r²SCAN run on ordered Ti2Ga0.5Al0.5 (C2/m, monoclinic) finished: compression modulus = 123 GPa
PBEsol run on Ag2ZnSiSSe3 (Cm, monoclinic), biaxially strained by -2.4% in the (001) plane (remark: doubtful) finished: hole effective mass (harmonic mean over directions) = 0.422 mₑ
r²SCAN run on ScHf2NbC4 (P2/m) finished: reflectance (λ = 450 nm) = 42 %, reflectance (λ = 550 nm) = 44 %, reflectance (λ = 633 nm) = 46 %, reflectance (λ = 650 nm) = 47 %
r²SCAN run on LaCoNiGe2 (I-4m2, tetragonal) finished: density of states at the Fermi energy = 0.44 per eV per atom
PBEsol run on LuAuO2 (R-3m, rhombohedral) finished: volume = 15 A^3/atom
r²SCAN run on ZrTa8S (P4/nmm, tetragonal) finished: shear modulus of elasticity = 57 GPa, elastic modulus = 148 GPa
r²SCAN run on HfCo2Si2 (I4/mmm, tetragonal) finished: hafnium electric field gradient (V_zz) = -3.45 ×10²¹ V/m², asymmetry parameter of the electric field gradient at Hf = 0.00, magnitude of e²qQ/h at the Hf site = 281 MHz, position of the highest-frequency peak in the hafnium NQR spectrum = 60.2 MHz, cobalt electric field gradient (V_zz) = -0.58 ×10²¹ V/m², asymmetry parameter of the electric field gradient at Co = 0.00
r²SCAN with HSE06 band edges run on crystalline NbTc/ZrO2, with 2 O/nm² at the interface (remark: a learned potential made the glass; doubtful) finished: hole barrier height = 3.861 eV
r²SCAN run on ordered SrZnSn0.5Si0.5 (P-6m2, hexagonal) (remark: metallic, and in good metals electrons carry most of the heat) finished: Pugh's ductility index (B/G) = 1.38, speed of sound (longitudinal) = 4.45 km s⁻¹, shear wave velocity = 2.70 km s⁻¹, v_m = 2.99 km s⁻¹, Debye temperature (Θ_D) = 300 K, glass limit of κ_lat = 0.62 W/(m K)
r²SCAN run on Rh5Ga2Al (Pbam, orthorhombic) finished: volume = 14 A^3/atom
r²SCAN run on MgCdSn4O6 (Pm), +2% biaxial strain in the (001) plane finished: computed E_g (direct) = 1.306 eV
HSE06 run on Na2MnCl4 (Cmmm, orthorhombic) finished: magnitude of the largest Mn magnetic moment within atomic spheres = 4.51 Bohr magnetons